DFT results

cubic CsNa2Ge17 [#227] by r2SCAN → CIELAB lightness L* 69, CIE 1976 a* coordinate -4, b* value -8, CIELAB chroma C* 9
hexagonal Zr3Rh2Au3 [#189] by r2SCAN → CIELAB lightness L* 73, CIE 1976 a* coordinate 10, b* value -4, CIELAB chroma C* 11
trigonal La2Au4SnBi [#164] by r2SCAN → CIELAB lightness L* 75, CIE 1976 a* coordinate 7, b* value 0.00, CIELAB chroma C* 7
tetragonal Rh2PdSn [#139] by r2SCAN → CIELAB lightness L* 83, CIE 1976 a* coordinate 0.00, b* value 8, CIELAB chroma C* 8